Calculated properties

Crystal & Symmetry & Method & κ$_{lat}$ (a axis, 300 K, HSE06 BTE) [W/mK] & Phononic thermal conductivity κ$_{ph}$ parallel to the crystallographic b axis at 300 K from the BTE at the HSE06 level [W/mK] & HSE06 lattice thermal conductivity κ$_{lat}$ in the c direction at 300 K from the phonon Boltzmann equation [W/mK] & Phonon MFP at 50% of cumulative κ$_L$ at 300 K from the HSE06 Boltzmann transport equation [nm] & Mean phonon thermal conductivity κ$_{ph}$ at 300 K for isotopically pure material (Boltzmann transport, HSE06) [W/mK] & Fraction of the scattering of heat-carrying phonons arising from four-phonon (4ph) processes in an HSE06 Boltzmann transport calculation at 300 K [%] \\
\hline
HfSnO$_4$ & Pmmm & hybrid DFT (HSE06) & 21.49 & 24.37 & 39.11 & 57.1 & 28.92 & 4.1 \\
KMgP & P4/nmm & hybrid DFT (HSE06) & 5.61 & 5.61 & 2.05 & 19.5 & 4.49 & 9.4 \\